Simulation summary

formula & symmetry & functional & U spin moment magnitude (with SOC, without 4f moments) [Bohr magnetons] \\
\hline
Pr$_{2}$Rb$_{2}$Se$_{6}$U & C2/m & r2SCAN+rVV10 & 1.89 \\